glassy As6Ga30Te64; r2SCAN+rVV10 (remark: a learned potential made the glass; this method failed its lab check; its conductivities tend to be low); Allen-Feldman thermal conductivity at 100 K 0.133 W/m-K; Allen-Feldman thermal conductivity at 150 K 0.139 W/m-K; Allen-Feldman thermal conductivity at 200 K 0.141 W/m-K; Allen-Feldman thermal conductivity at 250 K 0.143 W/m-K; Allen-Feldman thermal conductivity at 400 K 0.144 W/m-K; Allen-Feldman thermal conductivity at 500 K 0.144 W/m-K
glassy Zn0.74In0.13W0.13O1.325; r2SCAN+rVV10 (remark: a learned potential made the glass; this method failed its lab check; its conductivities tend to be low); Allen-Feldman thermal conductivity at 600 K 0.762 W/m-K